Calculated properties

Q: What does DFT (PBE) give for rhombohedral Ba2BiSbO6 (R-3)?
A: The unit cell volume (hexagonal axes) is 484.8 Å³ and the number of formula units Z is 3.

Task: estimate the r2SCAN meta-GGA result for orthorhombic ScHfZrCo3Si3 (Pna2_1).
Answer: unit cell volume 526.3 Å³ and number of atoms in the cell 36

Task: estimate the r2SCANh result for cotunnite-type CaH2 (Pnma).
Answer: unit cell volume (12 atoms) 141.5 Å³ and volume per atom 11.79 Å³

Task: estimate the MS-PBEl result for cubic RhCu (Pm-3m).
Answer: unit cell volume (Z = 1) 25.42 Å³